DFT results

Mo0.75W0.25Te2 on MoSe2
functional: r2SCAN+rVV10 with HSE06 band edges
remark: this method failed a lab check: barrier for holes
valence-band offset (MoSe₂ minus Mo₀.₇₅W₀.₂₅Te₂): -0.568 eV